Compound & Space group & Case & Functional & Result & observed \\
\hline
CdCl2 & R-3m & atomically thin sheet, 2 monolayers & PBE+D4 & cleavage energy Ecl 0.2 J/m2 & - \\
rock-salt BaO & - & - & evGW0 from r2SCAN & smallest direct gap from eigenvalue self-consistent GW0 4.06 eV & smallest direct gap = 3.98 eV (NaCl type, single crystal, 2 K, direct gap at X point) \\
L10 TiGa & P4/mmm & - & anisotropic Eliashberg theory in PBEsol & Tc (aniso. Eliashberg) 0.5 K & - \\
LaYSn6 & Fm-3m & - & DFT-r2SCAN & formation energy from the elements -0.5 eV/atom & - \\